DFT results

LDA run on RuSe2 in P63/mmc finished: conventional cell volume = 115.2 Å³, number of formula units Z = 2
r2SCAN run on Cs2ZnOs(CN)6 in Fm-3m finished: conventional cell volume = 1196 Å³, number of atoms in the cell = 64